Within r2SCAN, CaLa<sub>2</sub>SnO<sub>6</sub> [P2<sub>1</sub>/c] is found to have an electronic permittivity by r2SCAN of 4.16. Na<sub>2</sub>SiS<sub>3</sub> [Cmc2<sub>1</sub>] was studied in r2SCAN, where its electronic permittivity by r2SCAN equals 3.52. Within r2SCAN, Zn(OH)Br [Pna2<sub>1</sub>] is found to have an electronic permittivity by r2SCAN of 3.10. CuGaGeS<sub>4</sub> [I-4] was studied in r2SCAN, where its electronic permittivity by r2SCAN equals 6.73. Ba<sub>2</sub>AuBi [Fm-3m] was studied in r2SCAN, where its electronic permittivity by r2SCAN equals 17.37. K<sub>2</sub>Na<sub>4</sub>Te<sub>3</sub> [I4/mmm] was studied in r2SCAN, where its electronic permittivity by r2SCAN equals 3.88. Fr2NaAlI6 [Fm-3m] was studied in r2SCAN, where its electronic permittivity by r2SCAN equals 3.73. Within r2SCAN, Sb<sub>2</sub>O<sub>3</sub> [Pnma] is found to have an electronic permittivity by r2SCAN of 4.37. Within r2SCAN, CsCrO3F [No. 9] is found to have an electronic permittivity by r2SCAN of 2.53. Within r2SCAN, α-Li<sub>3</sub>N is found to have an electronic permittivity by r2SCAN of 5.11. CsGaI4 [I222] was studied in r2SCAN, where its electronic permittivity by r2SCAN equals 3.35. Ba<sub>2</sub>BiSbO<sub>6</sub> [R-3] was studied in r2SCAN, where its electronic permittivity by r2SCAN equals 4.90. Within r2SCAN, Sc2WO6 [P321] is found to have an electronic permittivity by r2SCAN of 4.89. CsMgCl<sub>3</sub> [P6<sub>3</sub>/mmc] was studied in r2SCAN, where its electronic permittivity by r2SCAN equals 2.68. TlSbO<sub>2</sub> [C2/c] was studied in r2SCAN, where its electronic permittivity by r2SCAN equals 5.33. LaSe<sub>2</sub> [P2<sub>1</sub>/c] was studied in r2SCAN, where its electronic permittivity by r2SCAN equals 11.15. Within r2SCAN, Cd<sub>2</sub>AuAlTe<sub>4</sub> [I-42m] is found to have an electronic permittivity by r2SCAN of 8.84. Within r2SCAN, NbV<sub>2</sub>O<sub>6</sub>(PO<sub>4</sub>) [P4/n] is found to have an electronic permittivity by r2SCAN of 4.86. Te<sub>6</sub>BrCl<sub>2</sub> [Cm] was studied in r2SCAN, where its electronic permittivity by r2SCAN equals 12.65. SrPb<sub>2</sub>F<sub>6</sub> [Immm] was studied in r2SCAN, where its electronic permittivity by r2SCAN equals 2.82. Within r2SCAN, Mg<sub>2</sub>SiO<sub>4</sub> [Imma] is found to have an electronic permittivity by r2SCAN of 2.93. Ba(NH<sub>2</sub>)<sub>2</sub> [C2/m] was studied in r2SCAN, where its electronic permittivity by r2SCAN equals 2.88. ordered Sn<sub>0.5</sub>Ge<sub>0.5</sub>Cl<sub>2</sub> [Amm2] was studied in r2SCAN, where its electronic permittivity by r2SCAN equals 4.94. Within r2SCAN, SrTiN2 [P4/nmm] is found to have an electronic permittivity by r2SCAN of 7.27. Within r2SCAN, ordered Sn<sub>0.5</sub>Ge<sub>0.5</sub>Se [Pmc2<sub>1</sub>] is found to have an electronic permittivity by r2SCAN of 14.24. Within r2SCAN, BaTeO<sub>3</sub> [Pna2<sub>1</sub>] is found to have an electronic permittivity by r2SCAN of 3.80. Within r2SCAN, Na<sub>2</sub>PbSnF<sub>6</sub> [R3] is found to have an electronic permittivity by r2SCAN of 2.72. Within r2SCAN, delafossite CuRhO2 [R-3m] is found to have an electronic permittivity by r2SCAN of 9.72. Within r2SCAN, KCl3 [Pnma] is found to have an electronic permittivity by r2SCAN of 3.20. Within r2SCAN, InO(OH) [Pmn2<sub>1</sub>] is found to have an electronic permittivity by r2SCAN of 3.85. Within r2SCAN, Tl3VO4 [Imm2] is found to have an electronic permittivity by r2SCAN of 5.49. Within r2SCAN, TlBa2TaO6 [Fm-3m] is found to have an electronic permittivity by r2SCAN of 4.83.